Simulation summary

formula & space group & theory & cell volume V (16 atoms) [Å³] & volume per atom [Å³] \\
\hline
GaSnBi2 & Fm-3m & LDA & 418.5 & 26.15 \\